| formula | symmetry | system | functional | remark | result |
|---|---|---|---|---|---|
| BaGe2As2 | P42mc | S on As's site | r2SCAN+rVV10 with HSE06 band edges | - | (+/0) charge transition level above the VBM 0.69 eV; (+/0) charge transition level below the CBM 0.01 eV |
| yttrium orthoaluminate perovskite | - | nitrogen substitutional on oxygen, Wyckoff position 8d at (0.21, 0.54, 0.71) | r2SCAN with HSE06 band edges | further charges may be stable | (3+/+) charge transition level above the VBM 1.38 eV; (3+/+) charge transition level below the CBM 5.99 eV; (+/0) charge transition level above the VBM 1.45 eV; (+/0) charge transition level below the CBM 5.91 eV; (0/−) charge transition level above the VBM 2.49 eV; (0/−) charge transition level below the CBM 4.87 eV |